Crystal  Space group  Case  Method  Remark  Result
tetragonal HfTiN2O  I4mm  biaxial ε∥ = -1.6%, (110) plane  HSE06 hybrid DFT  -  computed lowest direct bandgap 2.318 eV
orthorhombic Ta2HfW3  Cmmm  -  MACE-MPA-0 (machine-learned potential)  without LO-TO splitting  highest phonon wavenumber at q = 0 (without LO–TO splitting) 170 cm-1
PbCdSe2  P3m1  -  DFT (PBEsol)  -  computed bandgap 0.7 eV
orthorhombic KYPt2  Pmmn  -  r2SCAN meta-GGA  -  cell volume per atom 25 Å3/atom
hexagonal Zr6Ru5Al7  P63/mcm  -  r2SCAN meta-GGA  -  imaginary part of the dielectric constant due to interband transitions at 3 eV 16; imaginary part of the dielectric constant due to interband transitions at 5 eV 8.6
monoclinic Ag4SeF  P21/m  -  r2SCAN meta-GGA  -  ħω_p (intraband, unscreened) 2.38 eV; minimum principal-axis bare plasma energy ħω_p,min 1.57 eV; αs (opaque sample) 68 %; daylight transmission at 10 nm thickness 50 %; width of the hyperbolic region 0.05 eV; interband ε2 averaged over 800–2500 nm 6.4
triclinic K2S2O8  P-1  -  r2SCAN meta-GGA  -  K 3p orbital occupancy per atom 6.0; occupied K 3p band centre relative to the VBM -10.69 eV; S 3p orbital occupancy per atom 1.3; occupied S 3p band centre relative to the VBM -5.81 eV; O 2p orbital occupancy per atom 4.7; occupied O 2p band centre relative to the VBM -2.83 eV
(101)-oriented orthorhombic GdCoAl4 surface  Pmma  -  r2SCAN meta-GGA  -  workfunction 3.8 eV
Cm AlGa3N4(010) [wurtzite (11-20)] on Fdd2 TiP2S6(100)  -  -  r2SCAN+rVV10  -  interface separation energy 0.52 J/m²; minimum interfacial distance 1.67 Å; interface dipole barrier -0.20 eV
amorphous Al68Sr32 oxide  -  -  r2SCAN+rVV10  a learned potential made the glass  material density 3.472 g/cm^3; Young modulus 87.463 GPa; average coordination number of the cations 4.897; average bond length 2.119 Å; E_form -3.253 eV atom⁻¹
orthorhombic Nb2Ru2In  Cmcm  -  r2SCAN meta-GGA  -  ħω_p (intraband, unscreened) 2.76 eV; minimum principal-axis bare plasma energy ħω_p,min 1.54 eV; energy of the lowest-lying plasmon 15.38 eV; αs (opaque sample) 41 %; daylight transmission at 10 nm thickness 12 %; width of the hyperbolic region 0.00 eV
orthorhombic FeSbP  Pmn21  -  PBEsol+DMFT  -  maximum long-time d-shell magnetic moment in the paramagnetic phase 0.386 μ_B; largest instantaneous d-electron local moment 1.675 μ_B; mass enhancement factor 1.574